Simulation summary

[r2SCAN+rVV10] a-Al0.56Si0.44O1.067N0.436 (remark: a learned potential made the glass): mean Born charge (Al) = 2.77 e, mean Born charge (N) = -2.17 e, mean Born charge (O) = -1.87 e, mean Born charge (Si) = 3.16 e
[r2SCAN+rVV10] a-(SiO2)0.733(TiO2)0.22(Al2O3)0.047 (remark: a learned potential made the glass): mean Born charge (Al) = 2.67 e, mean Born charge (O) = -1.75 e, mean Born charge (Si) = 3.38 e, mean Born charge (Ti) = 3.84 e
[r2SCAN+rVV10] a-(SnO2)0.667(In2O3)0.111(WO3)0.222 (remark: a learned potential made the glass): mean Born charge (In) = 3.54 e, mean Born charge (O) = -2.11 e, mean Born charge (Sn) = 4.24 e, mean Born charge (W) = 5.93 e
[r2SCAN+rVV10] amorphous Al50Ge50 oxide (remark: a learned potential made the glass): mean Born charge (Al) = 2.86 e, mean Born charge (Ge) = 3.37 e, mean Born charge (O) = -1.78 e
[r2SCAN+rVV10] amorphous Si43La24Nb19Bi14 oxide (remark: a learned potential made the glass): mean Born charge (Bi) = 3.92 e, mean Born charge (La) = 4.19 e, mean Born charge (Nb) = 5.25 e, mean Born charge (O) = -2.11 e, mean Born charge (Si) = 3.41 e